At the r2SCAN meta-GGA level, hcp Ru shows a unit cell volume (2 atoms) of 27.09 Å³.

According to GFN1-xTB (tight binding), TaNb6 in I4/mmm has a unit cell volume of 262.4 Å³ and a number of formula units Z of 2.